DFT results

crystal & symmetry & method & remark & result \\
\hline
Pb$_2$CdS$_2$Se & Imm2 & r2SCAN & - & volume of the conventional unit cell (Z = 2) 306.2 Å³ \\
Sr$_2$Lu$_2$Cu$_2$Se$_3$S$_3$ & Cm & PET-OMAD-S (machine-learned potential) & - & volume of the conventional unit cell (24 atoms) 521.6 Å³ \\
Sc$_2$In$_2$AlGa$_2$N$_7$ & Cm & PBEsol & - & cell volume V (Z = 2) 302.3 Å³ \\
thallium bismuth disulfide (TlBiS$_2$) & R$\bar{3}$m & r2SCAN & - & volume of the conventional unit cell (hexagonal axes) 327.8 Å³; number of formula units Z 3 \\
Y$_3$C$_2$ & P$\bar{3}$m1 & PBEsol & - & unit cell volume 101.9 Å³; number of formula units Z 1 \\
InAl$_4$GaN$_6$ & Cm & MACE-MPA-0 (machine-learned potential) & - & unit cell volume (24 atoms) 279.0 Å³ \\
RuPtAl$_2$ & P4/mmm & PBEsol & doubtful: it relaxed to a cell whose proportions differ from the given one's by over 8% & unit cell volume 54.11 Å³; number of formula units Z 1 \\
SnTe5 & C2 & r2SCAN & - & unit cell volume (Z = 2) 398.0 Å³ \\
Pb$_8$Te$_3$SeH$_8$ & C2/m & PET-OMat-S (machine-learned potential) & - & unit cell volume 842.0 Å³; number of atoms in the cell 40 \\
V$_2$B$_2$O$_5$ & Pna2$_1$ & r2SCAN+U & - & unit cell volume 322.6 Å³; number of atoms in the cell 36 \\
BaSb2O6 & P-31m & PBEsol & - & unit-cell volume (9 atoms) 141.7 Å³; volume per atom 15.75 Å³ \\
LuV$_{17}$B$_{36}$ & P6/mmm & r2SCAN & - & volume of the unit cell 428.2 Å³; number of formula units Z 1; volume per atom 7.930 Å³ \\
Hf$_2$SnSiO$_8$ & I$\bar{4}$m2 & PET-OMat-S (machine-learned potential) & - & unit cell volume 291.8 Å³; number of formula units Z 2 \\
Y$_3$ZnAl$_2$ & P4/mmm & optPBE-vdW & - & volume of the conventional unit cell 140.3 Å³; number of formula units Z 1 \\
GeMoO$_4$ & P2/c & r2SCAN+U & - & volume of the unit cell (12 atoms) 123.1 Å³; volume per atom 10.26 Å³ \\
ZrTaTi2Si4 & Pm & optPBE-vdW & - & unit cell volume 127.5 Å³; number of formula units Z 1 \\
Ba2ScOsO6 & I4/mmm & r2SCAN & - & unit-cell volume (Z = 4) 543.2 Å³; volume per atom 13.58 Å³ \\
GdCu2In & Fm-3m & PBEsol & - & unit cell volume 283.8 Å³; number of atoms in the cell 16 \\
Y3C12Sb2 & P-3m1 & rev-vdW-DF2 & - & volume of the unit cell (Z = 1) 235.3 Å³ \\
CuGaCrO$_4$ & Imma & r2SCAN+U & - & volume of the conventional unit cell (Z = 4) 286.4 Å³; volume per atom 10.23 Å³ \\
Sb$_3$O$_4$F & P2$_1$/c & r2SCAN & - & volume of the unit cell 555.2 Å³; number of atoms in the cell 32 \\
antiperovskite InCo$_3$N & - & PBEsol & - & unit cell volume (5 atoms) 54.49 Å³ \\
In$_3$Ga$_2$P$_5$ & R3m & GFN1-xTB (tight binding) & - & unit cell volume (hexagonal axes) 737.0 Å³; number of formula units Z 3 \\
AlSiP$_3$ & Pnma & r2SCAN & - & unit cell volume (20 atoms) 354.7 Å³ \\
Rb$_3$NiO$_2$ & P4$_1$2$_1$2 & r2SCAN & - & unit-cell volume (24 atoms) 572.9 Å³ \\
θ-aluminium oxide & C2/m & PBEsol & - & unit cell volume 188.6 Å³; number of atoms in the cell 20 \\
Li$_6$BeO$_4$ & P4$_2$/nmc & r2SCAN & - & unit cell volume 170.7 Å³; number of atoms in the cell 22 \\
MgPb3S3Se & Pmmm & PBEsol & - & volume of the conventional unit cell (Z = 1) 197.0 Å³; volume per atom 24.63 Å³ \\
K$_2$V$_3$O$_6$(PO$_4$) & Pna2$_1$ & r2SCAN+U & - & conventional cell volume 899.8 Å³; number of atoms in the cell 64 \\
Na2BaSrAs2 & P-4m2 & PET-OMAD-S (machine-learned potential) & - & cell volume (6 atoms) 193.3 Å³ \\
Y2Ag2ZrSnS8 & C2/m & SCAN+rVV10 & - & unit cell volume 656.2 Å³; number of formula units Z 2 \\
YInB$_2$N$_4$ & Cm & PBE & - & cell volume 205.5 Å³; number of formula units Z 2 \\